At the Boltzmann equation in r2SCAN level, CaCdZnSb2 in P3m1, no. 156 (temperature: 300) shows a mean lattice thermal conductivity at 300 K by the Boltzmann equation in r2SCAN of 1.25 W/(m K), a lattice thermal conductivity in its worst direction at 300 K by the Boltzmann equation in r2SCAN of 0.61 W/(m K), a ratio of the best direction's lattice thermal conductivity to the worst's at 300 K by the Boltzmann equation in r2SCAN of 2.56, a mean width of the phonons, as a share of their frequency, at 300 K by the Boltzmann equation in r2SCAN of 6.63 % and a share of the lattice thermal conductivity that is tunnelling between modes at 300 K by the Boltzmann equation in r2SCAN of 13.27 %.

At the PET-OMat-S (machine-learned potential) level, Ta2W3Ti2 in R-3m, no. 166 shows a volume of 16.8 Å³/atom.

According to PET-MAD-S 1.6 (machine-learned potential), BaCaMg4P4 in Cmme (remark: without LO-TO splitting) has a highest zone-center phonon of 407 cm-1.

According to HSE06, EuIr2P2 in P3221 has a calculated least direct gap of 0.70 eV.

At the HSE06 level, RuAlCl6 in R-3m, no. 166 (-2% uniaxial strain along [0001]) (remark: not the ground state) shows a magnetic moment of 0.00 μB/atom.

At the r2SCAN+rVV10 level, the (111) face of ZnCr2Te4 in Fd-3m, no. 227 (Cr-terminated, with Zn beneath) shows a work function of 3.71 eV.

At the r2SCAN level, Ti2WGe6 in C222, no. 21 shows a mean Bader basin volume (Ti) of 10.4 Å³, a mean Bader basin volume (W) of 16.9 Å³ and a mean Bader basin volume (Ge) of 16.9 Å³.

At the r2SCAN+rVV10 level, C10H10AuClN2S2 in C2/c, no. 15 shows a field gradient Vzz (N) of 2.68 ×10²¹ V/m², a field gradient's asymmetry (N) of 0.43, a quadrupole coupling size (N) of 1.32 MHz, a highest NQR line (N) of 1.14 MHz, a field gradient Vzz (S) of 17.0 ×10²¹ V/m² and a field gradient's asymmetry (S) of 0.28.

According to PBEsol, BaSrMgB2S6 in Cm (+2% biaxial strain in the (100) plane, other dimensions held) has a lowest optical phonon at the zone centre (negative if imaginary) of -63.03 cm⁻¹, a mean electronic relative permittivity of 5.229 and a long-wavelength refractive index (mean over directions) of 2.287.

According to r2SCAN + spin-orbit coupling, hole carriers in TlIO3 in R3m, no. 160 has a Seebeck coefficient at 900 K (doping 1e+18 per cm³) of 736 μV/K, a Seebeck coefficient at 900 K (doping 1e+19 per cm³) of 538 μV/K, a Seebeck coefficient at 900 K (doping 1e+20 per cm³) of 344 μV/K and a Seebeck coefficient at 900 K (doping 1e+21 per cm³) of 179 μV/K.

At the r2SCAN level, the (10-1) face of Na2PdO3 in C2/m, no. 12 (O-terminated, with Na2PdO beneath) shows an outer atoms move out from slab middle (O) of -0.07 Å.

According to r2SCAN, Y2Al3Si4 in Cmce, no. 64 has a mean interband ε2 from 800 to 2500 nm of 48.

At the r2SCAN+rVV10 level, the cubic Fe(110)/trigonal CaO2H2(0001) interface, lattice match 2 shows a shortest distance across of 2.05 Å and an interface dipole of 2.70 eV.

According to r2SCAN, HfPt4Zn2Ga in P4/mmm has a states at Fermi level with spin-orbit coupling of 0.25 per eV per atom.

According to rVV10, Ba2YCu3O7 in Pmmm, no. 47 has a bulk modulus of 118 GPa. In experiments on it, the bulk modulus is 103 GPa (oxygen-deficient O7-δ, high-pressure X-ray diffraction).

At the BEEF-vdW level, MgZnPbSnS4 in P2/m shows a lowest optical phonon at the zone centre (negative if imaginary) of -52.51 cm⁻¹.